Sr2Mg4CuAu (space group No. 38), superlattice with a 1 + 1 repeat by BEEF-vdW → average DOS within approximately ±0.4 eV of the Fermi level 0.545 states/eV per atom
Ru2Co2NiAl5 (space group No. 166) by MS-B86bl (remark: doubtful: it includes the strain energy of another functional's geometry) → formation energy per atom -0.7 eV per atom
GdH2Cl (space group No. 166) by r2SCAN+rVV10 shifted to the HSE06 gap → n_∞ 2.16, high-frequency relative permittivity 4.67, index of refraction at 589 nm 2.27, long-wavelength Δn 0.166, birefringence (λ = 589 nm) 0.220, optical absorption edge at 1 μm⁻¹ (direct transitions only) 2.91 eV
Ag2AlTeSe4 (space group P1) by r2SCAN+rVV10 → K_0 23 GPa
IrO(Se2O5)(SeO3) (space group No. 9) by r2SCAN+rVV10 shifted to the HSE06 gap → computed onset energy in excess of the band gap E_g 0.09 eV, optical absorption edge at 10 μm⁻¹ (direct transitions only) 1.07 eV, α_dir(589 nm) 14 per μm, ideal PCE at 0.5 μm absorber thickness (direct transitions only) 28.6 %
ZnNiPt2O6 (space group No. 65), at 300 kelvin by r2SCAN+U → ω at 50% κ_ph accumulation 61 cm-1, ω at 90% κ_ph accumulation 196 cm-1
V6CoSn (space group No. 200) by DFT-r2SCAN → absolute value of the nuclear quadrupole coupling constant of cobalt 12.5 MHz, highest NQR transition frequency for Co 2.65 MHz, V_zz at the Sn nucleus -0.61 ×10²¹ V/m², tin electric field gradient (EFG) asymmetry parameter 0.85
ordered In0.875Ga0.125P (space group No. 216), gallium vacancy by r2SCAN+rVV10 with HSE06 band edges (remark: further charges may be stable) → ZPL position for electron capture by a center of charge -2 0.72 eV, structural relaxation energy after a defect of charge -2 captures an electron 0.13 eV, mean energy of the phonons coupled to electron capture by a center of charge -2 22 meV, photoluminescence peak energy for radiative recombination of a conduction-band electron with the defect in charge state -2 0.59 eV